Calculated properties

At the PBE level, ordered Ni<sub>2</sub>Si<sub>0.5</sub>Ge<sub>0.5</sub>O<sub>4</sub> in F-43m, no. 216 shows a cell volume V (56 atoms) of 556.1 Å³ and a volume per atom of 9.930 Å³.